Computed values

At the r²SCAN+U+rVV10 level, tetragonal VTl<sub>2</sub>Br<sub>4</sub>F<sub>2</sub> (I4/mmm) shows an energy above the hull (EAH) of 51 meV/atom, a mass per unit volume of 5.79 g/cm³ and a formation enthalpy with spin-orbit coupling of -1.468 eV/atom.
According to DFT (r2SCAN), rhombohedral Cr<sub>2</sub>SrTl<sub>2</sub>O<sub>8</sub> (R-3m) has an energy above the hull (EAH) of 2 meV/atom, a cohesive energy of 4.75 eV/atom, a mass per unit volume of 5.89 g/cm³ and a formation enthalpy with spin-orbit coupling of -1.978 eV/atom.
At the DFT (r2SCAN) level, tetragonal Pa<sub>2</sub>SrRb<sub>2</sub>O<sub>7</sub> (I4/mmm) shows an energy above the hull (EAH) of 33 meV/atom, a cohesive energy of 6.26 eV/atom, a mass per unit volume of 6.27 g/cm³ and a formation enthalpy with spin-orbit coupling of -3.284 eV/atom.
According to DFT (r2SCAN), tetragonal MnBaPF (P4/nmm) has an energy above the hull (EAH) of 0.0 meV/atom, a cohesive energy of 4.63 eV/atom and a mass per unit volume of 4.87 g/cm³.
According to DFT (r2SCAN), rhombohedral ordered NaBr<sub>0.2</sub>Cl<sub>0.8</sub> (R-3m) has an energy above the hull (EAH) of 4 meV/atom, a cohesive energy of 3.23 eV/atom and a mass per unit volume of 2.44 g/cm³.
At the r²SCAN+U level, trigonal PaScMnO<sub>6</sub> (P312) shows an energy above the hull (EAH) of 54 meV/atom, a mass per unit volume of 6.58 g/cm³ and a formation enthalpy with spin-orbit coupling of -3.237 eV/atom.
According to r²SCAN+rVV10, Pb2CdO2Cl2 (C2/m) has an energy above the hull (EAH) of 0.0 meV/atom, a cohesive energy of 3.70 eV/atom, a mass per unit volume of 6.99 g/cm³ and a formation enthalpy with spin-orbit coupling of -1.357 eV/atom.
At the r²SCAN+rVV10 level, monoclinic NpHg<sub>2</sub>Cs<sub>2</sub>Se<sub>5</sub> (P2/c) shows an energy above the hull (EAH) of 0.0 meV/atom, a cohesive energy of 3.26 eV/atom, a mass per unit volume of 6.56 g/cm³ and a formation enthalpy with spin-orbit coupling of -1.119 eV/atom.